Simulation summary

layered perovskite Li₂La₂Ti₃O₁₀, (103) slab, outermost layer a half-occupied layer of TiO, subsurface O / r²SCAN / calculated surface band gap: 1.48 eV
6H hexagonal perovskite Ba₃Cr₂MoO₉, (11-20) slab, outermost layer 2 O, subsurface O / r2SCAN+U / calculated surface band gap: 1.36 eV
cubic La₃YO₆ (space group Ia-3), (111) slab, outermost layer 3 O, subsurface 3 O and 3 O / r²SCAN / calculated surface band gap: 3.15 eV
tetragonal In₃AlSb₄ (space group I-42m), (001) slab, outermost layer a half-occupied layer of In, subsurface 2 Sb / r2SCAN+rVV10 / calculated surface band gap: 0.59 eV
tetragonal CdZnS₂ (space group I-42d), (102) slab, outermost layer S, subsurface Cd₂Zn₂S₂ / r²SCAN / calculated surface band gap: 1.98 eV
monoclinic KCrV₂O₇ (space group P2/c), (210) slab, outermost layer O, subsurface O and O / r2SCAN+U / calculated surface band gap: 1.41 eV
orthorhombic InS (space group Pnnm), (110) slab, outermost layer S, subsurface S and In / r²SCAN / calculated surface band gap: 1.79 eV
rhombohedral LaRhF₆ (space group R-3), (01-12) slab, outermost layer F, subsurface 2 F / r²SCAN / calculated surface band gap: 2.62 eV